Computed values

Within r²SCAN, Gd3InN (space group Pm-3m) is found to have a ΔHf of -1.08 eV atom⁻¹.